{"compound": "ordered ScTe0.5Se1.5", "space_group": "P1, triclinic", "method": "r2SCAN", "unit cell volume (12 atoms) [Å³]": 314.8}
{"compound": "CsRbThPbS4", "space_group": "P2/m, monoclinic", "method": "PBEsol", "unit cell volume (8 atoms) [Å³]": 241.1}
{"compound": "InAlO3", "space_group": "R32, rhombohedral", "method": "PBE", "cell volume V (hexagonal axes) [Å³]": 327.3, "number of formula units Z": 6}
{"compound": "Pt2Au2ZrO5", "space_group": "C2/m, monoclinic", "method": "r2SCAN", "volume of the conventional unit cell [Å³]": 578.0, "number of formula units Z": 4, "volume per atom [Å³]": 14.45}
{"compound": "Al3InN4", "space_group": "Amm2", "method": "r2SCAN", "unit cell volume (16 atoms) [Å³]": 193.4}
{"compound": "Cu4MnTeSe3", "space_group": "Cm", "method": "PET-OMat-S (machine-learned potential)", "unit cell volume (Z = 2) [Å³]": 372.4}
{"compound": "AgInSnTeSe3", "space_group": "P1, triclinic", "method": "PBEsol", "conventional cell volume [Å³]": 201.6, "number of atoms in the cell": 7, "volume per atom [Å³]": 28.80}
{"compound": "Nb4GeC2N", "space_group": "P-6m2, hexagonal", "method": "r2SCAN", "volume of the unit cell (Z = 1) [Å³]": 102.5, "volume per atom [Å³]": 12.81}